DFT results

1. VMg2O4 (space group I4_1/amd), j: 0.1, double counting: following, bands: pbesol, kelvin: 600: PBEsol+DMFT at 600 K with J = 0.1 eV magnetic-ion character at the poorer band edge in DMFT, set to 0 if gapless or if a wide band determines the gap 79 %
2. CeLi4P2 (space group R-3m): r²SCAN magnetisation μ0M 0.14 T, spin polarisation at the Fermi level 4 %
3. V7SbO20 (space group P1), (01-1) surface: r2SCAN+rVV10 (remark: may be polar) surface energy σ 0.69 J/m^2
4. WTeSe (space group P31c): rev-vdW-DF2 interlayer sliding barrier 0.23 meV/Å², sliding barrier ΔE_slide (larger value if there are two inequivalent gaps) 0.23 meV/Å²
5. Sc6SbSe4 (space group Cmcm): r²SCAN atomic volume 21.4 Å³/atom
6. tetragonal boropollucite CsSi2BO6: r²SCAN stiffness coefficient c11 197 GPa, stiffness coefficient c12 81.0 GPa, stiffness coefficient c13 36.5 GPa, stiffness coefficient c33 159 GPa, stiffness coefficient c44 52.7 GPa, stiffness coefficient c66 46.1 GPa
7. La8Sb3PTe4 (space group R-3m): r2SCAN+rVV10 stiffness coefficient c11 103 GPa, stiffness coefficient c12 31.8 GPa, stiffness coefficient c13 47.3 GPa, stiffness coefficient c33 84.9 GPa, stiffness coefficient c44 50.5 GPa, stiffness coefficient c14 -22.2 GPa
8. Ti2N/ZnS(110): r2SCAN with HSE06 band edges (remark: this method failed its lab check) n-type Schottky barrier height 1.17 eV, p-type Schottky barrier height 2.19 eV
9. BiAc2Rb3S6 (space group C2/m), Bi-site Pb (Pb_Bi): HSE06 (+/0) defect level above the top of the valence band 0.74 eV, (+/0) defect level below the bottom of the conduction band 3.02 eV, (0/-) defect level above the top of the valence band 0.74 eV, (0/-) defect level below the bottom of the conduction band 3.02 eV
10. Mo4ZrY (space group F-43m): r²SCAN L* value 86, a* -3, b* 3, colour coordinate C* (CIELAB) 4
11. ZrNbCO (space group P4/mmm): PBEsol lowest q = 0 optical phonon frequency ν_opt (minus sign if imaginary) 98.86 cm⁻¹, phonon-limited basal-plane resistivity at 300 K 19.91 uOhm cm, phonon-limited resistivity along the c axis at 300 K 42.02 uOhm cm, dimensionless electron–phonon coupling λel-ph 1.013, electron mean free path at 300 K 3.266 nm
12. SnNbTi2(001) slab (space group Cmcm): r²SCAN surface energy σ 1.86 J/m^2